First-principles data

Al4IrNi2Pt (I4mm, no. 107) by MACE-MPA-0 (machine-learned potential) → cell volume V 212.5 Å³, number of atoms in the cell 16, volume per atom 13.28 Å³
kappa-gallia (Pna21, no. 33) by r²SCAN → conventional cell volume (Z = 8) 406.0 Å³
AgLi3O2 (Ibam, no. 72) by r2SCANh → unit-cell volume (24 atoms) 248.9 Å³, volume per atom 10.37 Å³
BaGePt2 (P63/mmc, no. 194) by r²SCAN → cell volume V 189.1 Å³, number of formula units Z 2